crystal	space group	system	functional	remark	result
Sr2MnO3F	P4/nmm	at 300 K	r2SCAN+U	-	a-axis phonon thermal conductivity κph 3.6 W/m·K; phonon thermal conductivity along b 3.6 W/m·K; c-axis lattice thermal conductivity 1.7 W/m·K
CuWO4	P-1	at 300 kelvin	DFT-r2SCAN	-	a-axis phonon thermal conductivity κph 5.2 W/m·K; phonon thermal conductivity along b 4.7 W/m·K; c-axis lattice thermal conductivity 5.1 W/m·K
CoMnSc2O6	P2_1/c	at 300 kelvin	r2SCAN+U	-	a-axis phonon thermal conductivity κph 4.5 W/m·K; phonon thermal conductivity along b 4.7 W/m·K; c-axis lattice thermal conductivity 3.9 W/m·K
Ge3N4	P31c	at 300 kelvin	DFT-r2SCAN	-	a-axis phonon thermal conductivity κph 39 W/m·K; phonon thermal conductivity along b 39 W/m·K; c-axis lattice thermal conductivity 59 W/m·K
AgInSnTe4	I-4	at 600 kelvin	r2SCAN+rVV10	-	lattice thermal conductivity (kL) 0.92 W/m·K; isotopically pure κph 0.92 W/m·K; lattice thermal conductivity at a crystallite size of 100 nm 0.71 W/m·K; lattice thermal diffusivity αL 0.76 mm²/s; CV/V 1.21 MJ/(m³ K); heat-capacity-weighted anharmonic linewidth (% of frequency) 4.3
AgBS2	R3c	at 300 kelvin	DFT-r2SCAN	-	a-axis phonon thermal conductivity κph 0.50 W/m·K; phonon thermal conductivity along b 0.50 W/m·K
Co2Si	Pnma	at 600 K	DFT-r2SCAN	metallic, and in good metals electrons carry most of the heat; the lattice part leaves out scattering by electrons, so may be too high	lattice thermal conductivity (kL) 4.5 W/m·K; isotopically pure κph 4.5 W/m·K; lattice thermal conductivity at a crystallite size of 100 nm 3.7 W/m·K; lattice thermal diffusivity αL 1.2 mm²/s; CV/V 3.83 MJ/(m³ K); heat-capacity-weighted anharmonic linewidth (% of frequency) 3.0
IrO2F	Cc	at 600 kelvin	DFT-r2SCAN	metallic, and in good metals electrons carry most of the heat; the lattice part leaves out scattering by electrons, so may be too high	lattice thermal conductivity (kL) 9.4 W/m·K; isotopically pure κph 9.4 W/m·K; lattice thermal conductivity at a crystallite size of 100 nm 6.8 W/m·K; lattice thermal diffusivity αL 2.8 mm²/s; CV/V 3.32 MJ/(m³ K); heat-capacity-weighted anharmonic linewidth (% of frequency) 2.9